* Pd3Ni2AgIn2 (space group R3m): PBEsol+DMFT electronic heat capacity coefficient γ 20.696 mJ/(mol K²)